DFT results

With r2SCAN, we obtain for HgNbO3 [P2_1/c] a total magnetic moment per atom of 0.00 μ_B/atom.

Calculations on NiMn(BO3)F [Pna2_1] with r2SCAN+U yield a total magnetic moment per atom of 0.00 μ_B/atom.

Calculations on ZrRu2P2 [I4/mmm] with PBE yield a total magnetic moment per atom of 0.00 μ_B/atom.

With r2SCAN+rVV10, we obtain for YAuSe2 [Pnnm] a total magnetic moment per atom of 0.00 μ_B/atom.